Compound; Space group; Theory; Net magnetic moment [μB/formula unit]
BeNi5GeSi; Amm2, #38; r²SCAN; 0.00
CaScInO4; Pnma; HSE06; 0.00
SrLa2Y2O7 (strontium lanthanum yttrium oxide); P4_2/mnm, #136; HSE06; 0.00
V2P3O11; P-1, #2; r²SCAN+U; 3.00
MnZrTaO6 (manganese zirconium tantalum oxide); P4_2nm, #102; r²SCAN+U; 0.00
GdAlWO6 (gadolinium aluminum tungsten oxide); Pna2_1, #33; r²SCAN+U; 0.00
Mn2CrTiS6 (manganese chromium titanium sulfide); C2, #5; r²SCAN; 0.00
Zr-Nb-Ni-Ga compound ZrNbNi2Ga2; P-62m, #189; r²SCAN; 0.00